DFT results

[r2SCAN] Ag5SrBa12 [Immm]: net magnetic moment μ = 0.1 μ_B/atom
[r²SCAN+rVV10] Al3AuHf2(01-15) slab [R-3m]: surface energy per unit area = 2.1 J/m2
[r2SCAN] CuAuIn2S4 [Fmm2], self-trapped hole (remark: no self-trapped carrier was found): polaron binding energy = 0.00 eV
[r²SCAN+rVV10] silicon carbide (110) (F-43m) on a lead fluoride (110) substrate: ideal work of separation (W_sep) = 2.25 J/m2, shortest distance across the interface = 1.71 Å, interface dipole = 2.71 eV